First-principles data

compound; space group; system; functional; remark; formation energy per atom [eV per atom]; observed
Nb3SnH2; Ama2; -; r²SCAN; -; -0.28; -
K2CuPd3F12; C2/m; -; r2SCAN+U; -; -1.90; -
ZnIn2SnSb4; I-42m; -; r²SCAN; -; -0.17; -
La5Ir2Ge5; C2/m; -; r²SCAN; -; -0.87; -
TaVI6; P-31m; -; r²SCAN; -; -0.66; -
Y2RhAs2; P63/mmc; -; r²SCAN; -; -1.40; -
monoclinic Y3Cu3Al; C2/m, #12; -; r²SCAN; -; -0.29; -
monoclinic Pb2CeCrO6; P2_1/c, #14; -; r2SCAN+U; -; -2.15; -
La2BiInO7; Imma; -; r²SCAN; -; -2.51; -
monoclinic Cs3YAc2Se6; C2/m, #12; -; r2SCAN+rVV10; -; -2.07; -
Fe3Ni4Ga; I4/mmm; -; r²SCAN; -; -0.16; -
LiYbAg2SbP; P-3m1; 2 + 2 superlattice; GGA-PBEsol; -; -0.54; -
monoclinic InAlBSb3; Cm, #8; Cm order with 57% unlike pairs; PET-OMat-S (machine-learned potential); -; 0.16; -
monoclinic Y4CuTe2Se; P2/m, #10; -; r2SCAN+rVV10; -; -1.36; -
Ba2Ni2Sn; C2/c; -; r2SCAN+rVV10; doubtful: it includes the strain energy of another functional's geometry; -0.20; -
tetragonal CrAl3; I4/mmm, #139; -; r²SCAN; -; -0.18; CrAl3 (phase not stated): formation enthalpy = -12 kcal/mol (298 K)
(W0.75Fe0.25)2B; I4/mcm, #140; statistically disordered mixed crystal; r²SCAN; The cell didn't keep the structure that is given, since the atoms of one kind of site moved 0.16 Å together, so its values are those of a distorted form; -0.19; -
orthorhombic WTi3Si4; Pmm2, #25; -; rSCAN; doubtful: it includes the strain energy of another functional's geometry; -0.36; -
orthorhombic TlCu2Se2S; Cmc2_1, #36; -; r²SCAN; -; -0.28; -
rhombohedral Rb2MgPu3O12; R-3m, #166; -; r²SCAN; -; -2.50; -
trigonal Pb3SnZn2Te6; P3m1, #156; -; AM05; -; -0.25; -
Al2Ga3N3O3; Pmm2; -; LDA; -; -1.75; -
trigonal SrBi2O6; P-31m, #162; -; GGA-PBEsol; -; -1.43; -
orthorhombic Zr2Fe2Al; Immm, #71; -; r²SCAN; -; -0.13; -
Y6Al2N; Fm-3m; -; r²SCAN; -; -0.62; -
rhombohedral Cu5Si; R32, #155; -; r²SCAN; -; -0.05; -
tetragonal GeS2; I4/mcm, #140; -; LDA; -; -0.17; GeS2 (phase not stated): formation enthalpy = -125.4 kJ/mol (298 K)
triclinic In8GaSi; P1, #1; -; GAM; -; 0.13; -
CaV3O5; P21/m; -; r2SCAN+U; -; -2.64; -
rhombohedral Sb10S3; R-3m, #166; -; r2SCAN+rVV10; -; -0.07; -
SrCaZnSi3; Fmmm; -; r²SCAN; -; -0.50; -
tetragonal CdMgSSe; P-4m2, #115; -; GGA-PBEsol; -; -0.96; -